Calculated properties

Ni2ZrGe2 [I4/mmm] | PBEsol | bulk modulus B0: 165 GPa